As1 Li1 Sr1 in #62 by AFQMC on cohesion (against r2SCAN) → correction by AFQMC to the cohesive energy -0.05 eV per atom